DFT results

Formula	Symmetry	Functional	Result
intermetallic Pd2CuSn	Pmma	r2SCAN	cell volume (Z = 4) 247.2 Å³
δ-yttrium dihydride	Fm-3m	WC	cell volume 136.0 Å³; number of formula units Z 4
Re3VS4Te4	R3m	PBEsol	cell volume (hexagonal axes, Z = 3) 747.9 Å³
BeMg2ZnSeTe3	Amm2	r2SCAN	cell volume 445.0 Å³; number of atoms in the cell 16; volume per atom 27.81 Å³
intermetallic HfSn2	Cmcm	MACE-MPA-0 (machine-learned potential)	cell volume 270.9 Å³; number of formula units Z 4; volume per atom 22.58 Å³
hafnium niobium titanium carbide (Hf2Nb3TiC6)	C2/m	PET-OMat-S (machine-learned potential)	cell volume 277.9 Å³; number of atoms in the cell 24
vanadium chromium phosphide (VCrP)	P-62m	r2SCAN	cell volume 106.3 Å³; number of atoms in the cell 9
sodium bismuth uranium oxide (Na5BiUO8)	Pmmm	r2SCAN	cell volume 216.6 Å³; number of atoms in the cell 15
intermetallic Re3Pd5	Pmm2	LDA	cell volume 112.8 Å³; number of formula units Z 1
strontium indium gallium oxide (Sr2InGaO5)	P21/c	r2SCAN	cell volume 517.3 Å³; number of atoms in the cell 36
SiGe5	I-4m2	PET-MAD-S 1.6 (machine-learned potential)	cell volume 268.9 Å³; number of formula units Z 2
rubidium scandium oxide (RbScO2)	P63/mmc	CAM-B3LYP	cell volume 117.5 Å³; number of atoms in the cell 8